| Compound | Space group | Method | Remark | Result |
|---|---|---|---|---|
| ZrFeRu2B4 | P-6m2 | DFT (r2SCAN) | - | unit cell volume (Z = 1) 86.16 Å³ |
| Cd2Ru(CN)6 (cadmium hexacyanoruthenate(II)) | P-31m, #162 | DFT (r2SCAN) | - | unit cell volume (Z = 1) 231.6 Å³ |
| IrAl5Cu6Te12 | I-4, #82 | r²SCAN+rVV10 | - | cell volume (Z = 2) 1281 Å³; volume per atom 26.69 Å³ |
| Li4TiO4 (lithium orthotitanate) | Cmcm, #63 | DFT (r2SCAN) | - | unit cell volume (Z = 4) 355.0 Å³; volume per atom 9.860 Å³ |
| W9Hg2O27 | Cmc21, #36 | hybrid DFT (HSE06) | - | unit cell volume 2186 Å³; number of atoms in the cell 152; volume per atom 14.38 Å³ |
| Ga5AlP5As | Cm | DFT (LDA) | - | unit-cell volume (24 atoms) 486.5 Å³; volume per atom 20.27 Å³ |
| ReCrO6 | P4mm, #99 | DFT (PBEsol) | - | volume of the conventional unit cell 101.4 Å³; number of formula units Z 1 |
| AlGaSb2 | P3m1 | RPBE | - | unit cell volume 123.8 Å³; number of formula units Z 1; volume per atom 30.96 Å³ |
| CdS (cadmium monosulfide) | P63/mmc, #194 | DFT (PBE) | - | cell volume (Z = 2) 84.71 Å³; volume per atom 21.18 Å³ |
| alpha-quartz-type gallium(III) arsenate | - | PET-MAD-S 1.6 (machine-learned potential) | - | cell volume 247.6 Å³; number of atoms in the cell 18 |
| VRbBr5 | Imm2, #44 | r²SCAN+U+rVV10 | - | cell volume V 556.2 Å³; number of formula units Z 2 |
| SnLaZn | I4/mmm, #139 | DFT (PBEsol) | - | unit cell volume (Z = 4) 304.3 Å³ |
| Al3CuCo | P3m1, #156 | EAM (force field) | - | cell volume V (Z = 1) 78.71 Å³ |
| CuFeS2 (copper iron disulfide) | P-42m, #111 | DFT (r2SCAN) | - | cell volume V 147.5 Å³; number of formula units Z 2 |
| NbInO3 | R-3, #148 | DFT (r2SCAN) | - | unit cell volume (hexagonal axes, 30 atoms) 530.7 Å³; volume per atom 17.69 Å³ |
| MoTi | Pm-3m, #221 | AM05 | - | cell volume V (Z = 1) 30.47 Å³ |
| V2ZrC2 | P21212, #18 | DFT (PBE) | - | volume of the conventional unit cell (20 atoms) 240.0 Å³ |
| Ga4BNP4 | R3m, #160 | DFT (r2SCAN) | - | unit cell volume (hexagonal axes) 499.8 Å³; number of formula units Z 3 |
| PdRb3O2 | P41212, #92 | DFT (r2SCAN) | - | unit-cell volume 597.4 Å³; number of formula units Z 4 |
| NbTaRb2S6 | Imm2, #44 | optB88-vdW | doubtful: the cells may differ in a second way, such as a distortion that only some of them made, so their differences needn't come from the stated change | unit-cell volume 541.3 Å³; number of formula units Z 2 |
| PdIn2 | R3m | SevenNet-0 (machine-learned potential) | - | cell volume V (hexagonal axes) 190.2 Å³; number of atoms in the cell 9 |
| Al10MoNb | P312, #149 | r²SCAN-L | - | cell volume 185.1 Å³; number of formula units Z 1; volume per atom 15.43 Å³ |
| PtAuPb2 | P-3m1 | rMS-RPBEl | - | cell volume 95.12 Å³; number of formula units Z 1; volume per atom 23.78 Å³ |
| Pt7V6 | R-3m, #166 | DFT (PBEsol) | - | unit cell volume (hexagonal axes, Z = 3) 587.7 Å³; volume per atom 15.07 Å³ |
| GaTlCa2N2 | P4mm, #99 | SG4 | - | unit cell volume (6 atoms) 102.3 Å³; volume per atom 17.05 Å³ |
| CoMn2Si | I-4m2, #119 | DFT (r2SCAN) | - | cell volume V 92.80 Å³; number of formula units Z 2 |
| Ni2GeSb | P-6m2, #187 | DFT (r2SCAN) | - | conventional cell volume 61.78 Å³; number of formula units Z 1 |
| MoMgPb2O6 | C2/m, #12 | AM05 | - | unit-cell volume 250.8 Å³; number of formula units Z 2; volume per atom 12.54 Å³ |
| TiMoN2 | P63/mmc | PET-OMAD-S (machine-learned potential) | - | cell volume V (8 atoms) 76.83 Å³; volume per atom 9.604 Å³ |
| NiPtLaSi | R3m, #160 | PET-OMat-S (machine-learned potential) | - | volume of the unit cell (hexagonal axes, 12 atoms) 229.3 Å³; volume per atom 19.11 Å³ |
| TaZr2Se4Te2 | P3m1, #156 | rVV10 | - | cell volume V 239.6 Å³; number of atoms in the cell 9; volume per atom 26.62 Å³ |
| Bi3Ba5O | I4/mcm, #140 | r²SCAN+rVV10 | - | unit-cell volume (Z = 4) 1380 Å³; volume per atom 38.32 Å³ |